Crystal  Symmetry  Theory  Result
Zr4AuC2P  P-6m2, hexagonal  r2SCAN  band centre from the Fermi level (filled shells, P 3p) -3.03 eV
LiSn2SeS3  R-3m  r2SCAN  band centre from the Fermi level (filled shells, S 3p) -3.63 eV
LaMn4As12  Im-3, cubic  r2SCAN  band centre from the Fermi level (filled shells, As 4s) -11.29 eV; electrons per atom (filled shells, As 4p) 3.5; band centre from the Fermi level (filled shells, As 4p) -3.73 eV